With MACE-MPA-0+D3(BJ) (machine-learned potential), we obtain for AsNbO4 (Pmn2_1, no. 31) a unit cell volume (Z = 2) of 181.2 Å³ and a volume per atom of 15.10 Å³.